First-principles data

Cs<sub>4</sub>Rb<sub>3</sub>KH<sub>8</sub> (R-3m, rhombohedral) was studied in r2SCAN+rVV10, where its 1s-projected electron count per H site in the occupied bands equals 1.6 and its barycentre of the filled part of the H 1s band referenced to the valence band edge E<sub>v</sub> equals -0.66 eV.
β′-arsenic telluride was studied in r2SCAN+rVV10, where its 4s-projected electron count per As site in the occupied bands equals 1.9, its barycentre of the filled part of the As 4s band referenced to the valence band edge E<sub>v</sub> equals -10.80 eV, its 4p-projected electron count per As site in the occupied bands equals 3.0, its barycentre of the filled part of the As 4p band referenced to the valence band edge E<sub>v</sub> equals -4.20 eV, its 5s-projected electron count per Te site in the occupied bands equals 1.9 and its barycentre of the filled part of the Te 5s band referenced to the valence band edge E<sub>v</sub> equals -11.16 eV.
Sr<sub>2</sub>(AsO<sub>4</sub>)Br (Pbcm, orthorhombic) was studied in DFT (r2SCAN), where its 4s-projected electron count per As site in the occupied bands equals 0.5, its barycentre of the filled part of the As 4s band referenced to the valence band edge E<sub>v</sub> equals -7.97 eV, its 4p-projected electron count per As site in the occupied bands equals 1.2, its barycentre of the filled part of the As 4p band referenced to the valence band edge E<sub>v</sub> equals -4.54 eV, its 2p-projected electron count per O site in the occupied bands equals 5.1 and its barycentre of the filled part of the O 2p band referenced to the valence band edge E<sub>v</sub> equals -2.23 eV.
Within DFT (r2SCAN), Ni<sub>4</sub>ZnGa<sub>3</sub> (P4/mmm, tetragonal) is found to have a 3d-projected electron count per Ni site in the occupied bands of 9.0, an occupied Ni 3d band center relative to the Fermi level of -2.11 eV, a 3d-projected electron count per Zn site in the occupied bands of 9.9, an occupied Zn 3d band center relative to the Fermi level of -7.68 eV, a 4s-projected electron count per Ga site in the occupied bands of 1.1 and an occupied Ga 4s band center relative to the Fermi level of -7.81 eV.
Rh<sub>7</sub>Ir<sub>5</sub> (Cmmm, orthorhombic) was studied in DFT (r2SCAN), where its 4d-projected electron count per Rh site in the occupied bands equals 8.1, its occupied Rh 4d band center relative to the Fermi level equals -3.26 eV, its 5d-projected electron count per Ir site in the occupied bands equals 7.8 and its occupied Ir 5d band center relative to the Fermi level equals -3.82 eV.
Ga2VMoO6 (C2/c) was studied in r2SCAN+U, where its 4s-projected electron count per Ga site in the occupied bands equals 0.5, its barycentre of the filled part of the Ga 4s band referenced to the valence band edge E<sub>v</sub> equals -7.09 eV, its 4p-projected electron count per Ga site in the occupied bands equals 0.7, its barycentre of the filled part of the Ga 4p band referenced to the valence band edge E<sub>v</sub> equals -4.98 eV, its 3d-projected electron count per V site in the occupied bands equals 3.1 and its barycentre of the filled part of the V 3d band referenced to the valence band edge E<sub>v</sub> equals -1.98 eV.
Y<sub>2</sub>Ir<sub>2</sub>Sn (C2/c, monoclinic) was studied in DFT (r2SCAN), where its 4d-projected electron count per Y site in the occupied bands equals 2.0, its occupied Y 4d band center relative to the Fermi level equals -2.68 eV, its 5d-projected electron count per Ir site in the occupied bands equals 8.1, its occupied Ir 5d band center relative to the Fermi level equals -2.80 eV, its 5s-projected electron count per Sn site in the occupied bands equals 1.3 and its occupied Sn 5s band center relative to the Fermi level equals -8.27 eV.
Within r2SCAN+rVV10, C9H10Cl2CuN2 (P-1) is found to have a 2p-projected electron count per C site in the occupied bands of 2.8, a barycentre of the filled part of the C 2p band referenced to the valence band edge E<sub>v</sub> of -4.79 eV, a 3p-projected electron count per Cl site in the occupied bands of 5.6 and a barycentre of the filled part of the Cl 3p band referenced to the valence band edge E<sub>v</sub> of -1.36 eV.